1. triclinic C₁₇H₂₀F₂N₄O₃S (P1, #1): r2SCAN+rVV10 C44 17.9 GPa, C55 6.0 GPa, C66 9.3 GPa, C14 0.6 GPa, C15 -3.4 GPa, C16 1.2 GPa
2. Sc3Cu3Sb4 (I-43d): r²SCAN C11 156 GPa, C12 51.9 GPa, C44 44.3 GPa
3. tetragonal rubidium neptunium sulfide Rb₂NpS₄ (I4/mmm, #139): r2SCAN+rVV10 C11 95.8 GPa, C12 9.9 GPa, C13 12.6 GPa, C33 51.0 GPa, C44 4.2 GPa, C66 15.7 GPa
4. monoclinic Ag₄HgSi₂S₇ (Cc, #9): r²SCAN C44 15.0 GPa, C55 15.2 GPa, C66 11.5 GPa, C15 6.6 GPa, C25 1.7 GPa, C35 4.5 GPa
5. LaCu2In2 (C2/m): r²SCAN C46 13.3 GPa
6. LaOs2Al2B (P4/mmm): r²SCAN C11 385 GPa, C12 95.6 GPa, C13 58.7 GPa, C33 248 GPa, C44 86.2 GPa, C66 115 GPa
7. rhombohedral CoFe₃Cr₂(PO₄)₆ (R3, #146): r2SCAN+U C15 -1.1 GPa
8. CaBiO2F (P21/m): r²SCAN C11 79.8 GPa, C12 52.5 GPa, C13 29.2 GPa, C22 108 GPa, C23 52.7 GPa, C33 86.5 GPa
9. Co3Cr3Te2O16 (Cm): r2SCAN+U C44 71.3 GPa, C55 77.4 GPa, C66 81.6 GPa, C15 -7.1 GPa, C25 -7.4 GPa, C35 0.6 GPa
10. tetragonal Y₂Ru₄Ge₃P (P4mm, #99): r²SCAN C11 256 GPa, C12 109 GPa, C13 102 GPa, C33 231 GPa, C44 70.4 GPa, C66 111 GPa
11. Ca6Pd5Sn (Immm): r²SCAN C11 89.7 GPa, C12 47.0 GPa, C13 33.5 GPa, C22 76.7 GPa, C23 47.6 GPa, C33 92.0 GPa
12. orthorhombic ScZr₂Ni intermetallic (Cmcm, #63): r²SCAN C44 34.4 GPa, C55 40.3 GPa, C66 43.9 GPa
13. monoclinic yttrium titanium vanadium oxide Y₂TiVO₆ (P2₁/c, #14): r2SCAN+U C44 106 GPa, C55 78.7 GPa, C66 99.2 GPa, C15 -5.9 GPa, C25 -9.9 GPa, C35 19.3 GPa
14. Y2RuO6 (P21/c): r²SCAN C44 68.5 GPa, C55 43.4 GPa, C66 61.1 GPa, C15 -17.1 GPa, C25 1.5 GPa, C35 -12.0 GPa
15. In3AsSe3 (Cm): r2SCAN+rVV10 C44 21.6 GPa, C55 14.1 GPa, C66 10.9 GPa, C15 0.3 GPa, C25 3.1 GPa, C35 -9.4 GPa